Computed values

Q: What does r2SCAN+rVV10 give for trigonal Sn2GeI6 (P-31m)?
A: The conduction-band effective mass parallel to the ab plane is 0.26 m₀ and the electron effective mass along the c axis is 1.4 m₀.

Q: What does r2SCAN+rVV10 give for monoclinic HgAuBr4 (C2/c)?
A: The effective mass of electrons along the crystallographic b axis is 1.8 m₀ and the a-axis electron effective mass is 3.0 m₀.

Task: estimate the DFT (r2SCAN) result for orthorhombic LiZnP3O9 (P212121).
Answer: effective mass of electrons along the crystallographic b axis 0.52 m₀, a-axis electron effective mass 0.52 m₀ and electron effective mass along the c axis 0.54 m₀

Q: What does DFT (r2SCAN) give for BaSr3Sn4O12 (Pm)?
A: The electron effective mass in a direction tilted 8 degrees from the c axis is 0.30 m₀, the effective mass of electrons along the crystallographic b axis is 0.34 m₀ and the electron effective mass at 8° from the normal to the bc plane is 0.35 m₀.

Q: What does r2SCAN+rVV10 give for tetragonal Au2TlP (I-42d)?
A: The conduction-band effective mass parallel to the ab plane is 0.46 m₀ and the electron effective mass along the c axis is 0.11 m₀.

Task: estimate the r2SCAN+rVV10 result for monoclinic NaLiTlCl3 (P21/m).
Answer: effective mass of electrons along the crystallographic b axis 0.64 m₀, electron mass 6° off the a-axis 0.80 m₀ and me* at 6° from the ab-plane normal 2.2 m₀

Q: What does DFT (r2SCAN) give for monoclinic Li5TcO6 (C2/m)?
A: The effective mass of electrons along the crystallographic b axis is 1.5 m₀, the electron mass 2° off the a-axis is 1.7 m₀ and the me* at 2° from the ab-plane normal is 2.7 m₀.

Task: estimate the r2SCAN+U result for orthorhombic Mn3VO8 (Cmc21).
Answer: electron effective mass along the c axis 5.6 m₀, a-axis electron effective mass 7.9 m₀ and effective mass of electrons along the crystallographic b axis 21 m₀

Q: What does DFT (r2SCAN) give for monoclinic CaGaSbO5 (C2/c)?
A: The electron effective mass at 15° from the normal to the bc plane is 0.37 m₀ and the effective mass of electrons in the plane perpendicular to that direction is 0.36 m₀.

Q: What does r2SCAN+rVV10 give for Gd3BiO4Br4 (Amm2)?
A: The a-axis electron effective mass is 3.7 m₀.

Q: What does DFT (r2SCAN) give for monoclinic Zr3O3N2 (Cm)?
A: The effective mass of electrons along the crystallographic b axis is 0.41 m₀, the me* at 11° from the ab-plane normal is 1.9 m₀ and the electron mass 11° off the a-axis is 8.1 m₀.

Task: estimate the DFT (r2SCAN) result for orthorhombic Sr2VO4Cl (Pbcm).
Answer: effective mass of electrons along the crystallographic b axis 3.8 m₀, electron effective mass along the c axis 5.9 m₀ and a-axis electron effective mass 31 m₀

Q: What does r2SCAN+rVV10 give for rhombohedral NaSm2US6 (R3)?
A: The conduction-band effective mass parallel to the ab plane is 10 m₀.

Task: estimate the r2SCAN+rVV10 result for rhombohedral K3Ce3NpS8 (R-3m).
Answer: conduction-band effective mass parallel to the ab plane 5.2 m₀

Q: What does r2SCAN+rVV10 give for monoclinic Tl2SnCl2F4 (C2/m)?
A: The electron effective mass me* at 3° to [10−1] is 0.47 m₀, the effective mass of electrons along the crystallographic b axis is 0.98 m₀ and the me* at 21° from the ab-plane normal is 1.4 m₀.

Task: estimate the DFT (r2SCAN) result for monoclinic Cd2OS (Cm).
Answer: effective mass of electrons along the crystallographic b axis 0.12 m₀, me* at 21° from the ab-plane normal 0.12 m₀ and electron mass 21° off the a-axis 0.13 m₀